- AlCo$_{5}$NbTi (P4/mmm), vanadium-on-Ti substitution, 1/4 substitution: r²SCAN ΔE$_{sub}$ 0.80 eV
- D022 NbPd3 (I4/mmm), Ta substituting for Nb, 1 in 9: r²SCAN ΔE$_{sub}$ -0.16 eV
- NbTiCAs (P-3m1), N-on-C substitution (NC) (next to 6 Nb), 1/8 substitution: PBEsol ΔE$_{sub}$ -0.82 eV
- VCu$_{3}$Se$_{2}$Te$_{2}$ (Cmm2), P-on-Te substitution (P$_\text{Te}$), 1/8 substitution: PET-OMat-S (machine-learned potential) ΔE$_{sub}$ 0.50 eV
- Al$_{4}$Ni$_{3}$Ru (P4/mmm), Fe-on-Ni substitution (FeNi) (next to 8 Al and 6 Ni), 1/12 substitution: PBEsol ΔE$_{sub}$ 0.46 eV
- magnesium cyanamide (MgCN$_{2}$) (Pnma), O-on-N substitution (ON) (site 2 of 2), 1/16 substitution: r²SCAN ΔE$_{sub}$ -0.34 eV
- ReMoS$_{3}$Se (Pmm2), Ga-on-Re substitution (GaRe) (next to 4 S and 2 Se), 1/4 substitution: r²SCAN (remark: doubtful: it includes the strain energy of another functional's geometry) ΔE$_{sub}$ 1.22 eV
- Pb$_{3}$Zr$_{5}$Te (P6$_{3}$/mcm), Ti-on-Zr substitution (TiZr) (8-fold site), 1/20 substitution: PET-MAD-S 1.6 (machine-learned potential) ΔE$_{sub}$ 0.74 eV
- Sc2MnS4 (C2/m), Cu substituting for Mn, 1 in 4: r2SCAN+rVV10 (remark: doubtful: it includes the strain energy of another functional's geometry) ΔE$_{sub}$ 2.40 eV
- ordered In$_{0.2}$Ga$_{0.2}$Al$_{0.6}$N (Cm), O-on-N substitution (ON) (next to 2 Al, 1 Ga and 1 In), 1/15 substitution: BLYP (remark: doubtful: it includes the strain energy of another functional's geometry) ΔE$_{sub}$ -1.52 eV
- Sn$_{3}$Ge$_{4}$Si$_{5}$ (Cm), Sb-on-Sn substitution (SbSn) (next to 2 Ge, 1 Si and 1 Sn), 1/6 substitution: HSE06 (remark: doubtful: it includes the strain energy of another functional's geometry) ΔE$_{sub}$ 0.64 eV
- ordered In$_{0.5}$Al$_{0.5}$Se (Cc), S-on-Se substitution (SSe) (site 2 of 2), 1/16 substitution: PET-MAD-S 1.6 (machine-learned potential) ΔE$_{sub}$ -0.36 eV
- Au$_{2}$Nb (P6/mmm), Zn-on-Au substitution (ZnAu), 1/18 substitution: r²SCAN ΔE$_{sub}$ -0.05 eV
- AlRu$_{4}$TaTi$_{2}$ (P4/mmm), Fe-on-Ru substitution (FeRu), 1/16 substitution: HSE06 ΔE$_{sub}$ 2.13 eV
- SnAu$_{5}$ (R32), vanadium-on-Sn substitution, 1/4 substitution: HSE06 (remark: doubtful: it includes the strain energy of another functional's geometry) ΔE$_{sub}$ -0.34 eV
- Al$_{12}$Mo (Im-3), Nb-on-Mo substitution (NbMo), 1/4 substitution: vdW-DF2 (remark: doubtful: it includes the strain energy of another functional's geometry) ΔE$_{sub}$ 0.39 eV
- AuZrGe$_{2}$ (C2/m), Hg-on-Au substitution (HgAu), 1/8 substitution: HSE06 (remark: doubtful: it includes the strain energy of another functional's geometry) ΔE$_{sub}$ 0.47 eV